Simulation summary

Task: estimate the r2SCAN+rVV10 result for P41212 SiO2(101) on P4/mmm TiAl(101) (remark: this method missed its lab check).
Answer: electronic permittivity of the film along the normal 2.25

Q: What does r2SCAN+rVV10 give for a film of epitaxial SrTiO$_{3}$ on Ge(001), with 4 added O atoms (remark: not checked against measurements)?
A: The electronic permittivity of the film along the normal is 5.45.